First-principles data

compound & space group & system & functional & remark & substitution energy [eV] \\
\hline
beta1-trinickel silicide & - & nickel-site copper (Cu$_{\mathrm{Ni}}$), 1-in-24 replacement & r2SCAN+rVV10 & doubtful: it includes the strain energy of another functional's geometry & 0.41 \\
Mg$_4$In$_3$ & P6$_3$/m, #176 & magnesium-site lead (Pb$_{\mathrm{Mg}}$) (next to 9 In and 3 Mg), 1-in-16 replacement & HSE06 & doubtful & 0.41 \\